Compound	Space group	System	Method	Remark	Specific surface energy [J m⁻²]
AuAgCuIn3(110)	C2/m, #12	14.1 Å film	GAM	doubtful: it includes the strain energy of another functional's geometry	0.65
NiCu2(10-10)	P-3m1, #164	10.8 Å film	MACE-MPA-0 (machine-learned potential)	-	1.78
ThAuAl2(132)	Cmcm, #63	-	DFT-r2SCAN	-	1.15
AgIn4(001)	I4/m, #87	9.8 Å film	DFT-HSE06	doubtful: it includes the strain energy of another functional's geometry	0.30
Cs3GeTe3(111)	C2/c, #15	-	r2SCAN+rVV10	-	0.27
gamma-SeO2	Pmc21	(110) surface	r2SCAN+rVV10	-	0.58
ZrRhSb	F-43m	(210) surface	DFT-r2SCAN	may be polar	1.87
KBa2LaF8(111)	I4/mmm, #139	-	DFT-r2SCAN	-	0.45
HfFeCo2	P4/mmm	(110) surface	DFT-r2SCAN	-	2.19
VMo	Imma	(011) surface	DFT-r2SCAN	-	3.18
YHOSe(010)	P21/m, #11	13.8 Å film	MACE-MPA-0 (machine-learned potential)	-	0.61
MgCu2SiSe4(100)	I-42m, #121	14.2 Å film	DFT-r2SCAN	-	0.82